## WSeS [P-3m1]
r2SCAN's bands fitted to HSE06's (with spin-orbit coupling) results
Eg of the adopted band structure in HSE06 with spin-orbit interaction: 1.33 eV

## MgZrN2 [I41/amd]
r2SCAN's bands fitted to HSE06's (with spin-orbit coupling) results
Eg of the adopted band structure in HSE06 with spin-orbit interaction: 1.58 eV

## Cs2P2S6 [No. 71]
r2SCAN's bands fitted to HSE06's (with spin-orbit coupling) results
Eg of the adopted band structure in HSE06 with spin-orbit interaction: 2.91 eV

## SiS [No. 36]
r2SCAN's bands fitted to HSE06's (with spin-orbit coupling) results
Eg of the adopted band structure in HSE06 with spin-orbit interaction: 0.83 eV

## olivine-type Mg2GeSe4
r2SCAN's bands fitted to HSE06's (with spin-orbit coupling) results
Eg of the adopted band structure in HSE06 with spin-orbit interaction: 2.28 eV

## Cu2Ga2Te3Se [No. 5]
r2SCAN's bands fitted to HSE06's (with spin-orbit coupling) results
Eg of the adopted band structure in HSE06 with spin-orbit interaction: 1.12 eV

## AuAsTe [C2/c], temperature: 600, bands: hse06, carriers: holes, doping: 19
r2SCAN's bands fitted to HSE06's (with spin-orbit coupling) results
Eg of the adopted band structure in HSE06 with spin-orbit interaction: 0.59 eV